Q: What does DFT (r2SCAN) give for half-Heusler ScRhTe?
A: The vibrational Helmholtz free energy at 50 K is 30 meV per atom, the vibrational Helmholtz free energy at 100 K is 27 meV per atom, the vibrational Helmholtz free energy at 200 K is 9 meV per atom, the vibrational Helmholtz free energy at 298 K is -20 meV per atom, the vibrational Helmholtz free energy at 600 K is -153 meV per atom and the vibrational Helmholtz free energy at 1000 K is -388 meV per atom.

Task: estimate the DFT (r2SCAN) result for CaRu2Ge2 in I4/mmm.
Answer: vibrational Helmholtz free energy at 50 K 34 meV per atom, vibrational Helmholtz free energy at 100 K 31 meV per atom, vibrational Helmholtz free energy at 200 K 15 meV per atom, vibrational Helmholtz free energy at 298 K -13 meV per atom, vibrational Helmholtz free energy at 600 K -138 meV per atom and vibrational Helmholtz free energy at 1000 K -364 meV per atom

Q: What does DFT (r2SCAN) give for Ti3Sn7O20 in Cmmm?
A: The vibrational Helmholtz free energy at 50 K is 71 meV per atom, the vibrational Helmholtz free energy at 100 K is 70 meV per atom, the vibrational Helmholtz free energy at 200 K is 63 meV per atom, the vibrational Helmholtz free energy at 298 K is 49 meV per atom, the vibrational Helmholtz free energy at 600 K is -30 meV per atom and the vibrational Helmholtz free energy at 1000 K is -189 meV per atom.

Q: What does r2SCAN+U give for ZnFeSi2O6 in C2/c?
A: The vibrational Helmholtz free energy at 50 K is 86 meV per atom, the vibrational Helmholtz free energy at 100 K is 85 meV per atom, the vibrational Helmholtz free energy at 200 K is 77 meV per atom, the vibrational Helmholtz free energy at 298 K is 63 meV per atom, the vibrational Helmholtz free energy at 600 K is -12 meV per atom and the vibrational Helmholtz free energy at 1000 K is -163 meV per atom.

Task: estimate the DFT (r2SCAN) result for Ba2N2F in C2/c.
Answer: vibrational Helmholtz free energy at 50 K 49 meV per atom, vibrational Helmholtz free energy at 100 K 45 meV per atom, vibrational Helmholtz free energy at 200 K 27 meV per atom, vibrational Helmholtz free energy at 298 K -1 meV per atom, vibrational Helmholtz free energy at 600 K -124 meV per atom and vibrational Helmholtz free energy at 1000 K -344 meV per atom

Q: What does DFT (r2SCAN) give for GaCrV3Se8 in R3m?
A: The vibrational Helmholtz free energy at 50 K is 32 meV per atom, the vibrational Helmholtz free energy at 100 K is 29 meV per atom, the vibrational Helmholtz free energy at 200 K is 11 meV per atom, the vibrational Helmholtz free energy at 298 K is -18 meV per atom, the vibrational Helmholtz free energy at 600 K is -149 meV per atom and the vibrational Helmholtz free energy at 1000 K is -382 meV per atom.

Q: What does DFT (r2SCAN) give for YCuF5 in C2/c?
A: The vibrational Helmholtz free energy at 50 K is 47 meV per atom, the vibrational Helmholtz free energy at 100 K is 45 meV per atom, the vibrational Helmholtz free energy at 200 K is 31 meV per atom, the vibrational Helmholtz free energy at 298 K is 8 meV per atom, the vibrational Helmholtz free energy at 600 K is -101 meV per atom and the vibrational Helmholtz free energy at 1000 K is -304 meV per atom.

Task: estimate the r2SCAN+rVV10 result for Ag2PtF6 in R-3.
Answer: vibrational Helmholtz free energy at 50 K 46 meV per atom, vibrational Helmholtz free energy at 100 K 41 meV per atom, vibrational Helmholtz free energy at 200 K 23 meV per atom, vibrational Helmholtz free energy at 298 K -4 meV per atom, vibrational Helmholtz free energy at 600 K -127 meV per atom and vibrational Helmholtz free energy at 1000 K -347 meV per atom

Q: What does r2SCAN+rVV10 give for spinel Y2MgSe4?
A: The vibrational Helmholtz free energy at 50 K is 27 meV per atom, the vibrational Helmholtz free energy at 100 K is 23 meV per atom, the vibrational Helmholtz free energy at 200 K is 2 meV per atom, the vibrational Helmholtz free energy at 298 K is -31 meV per atom, the vibrational Helmholtz free energy at 600 K is -174 meV per atom and the vibrational Helmholtz free energy at 1000 K is -423 meV per atom.

Q: What does DFT (r2SCAN) give for SrAlTaO5 in C2/c?
A: The vibrational Helmholtz free energy at 50 K is 71 meV per atom, the vibrational Helmholtz free energy at 100 K is 70 meV per atom, the vibrational Helmholtz free energy at 200 K is 61 meV per atom, the vibrational Helmholtz free energy at 298 K is 45 meV per atom, the vibrational Helmholtz free energy at 600 K is -40 meV per atom and the vibrational Helmholtz free energy at 1000 K is -207 meV per atom.